Pr3MnBi5 in P63/mcm by r2SCAN+rVV10 → permittivity at 633 nm (ε1) 4.4, permittivity at 633 nm (ε2) 21
Y₃Ni₂Ge₃ in Cmcm by DFT (r2SCAN) → permittivity at 633 nm (ε1) 4.1, permittivity at 633 nm (ε2) 15